Simulation summary

LiCa2Mn2P3 in Cmcm
functional: LDA+U
spin-spiral wavenumber q (generalised Bloch theorem): 225 ° per nm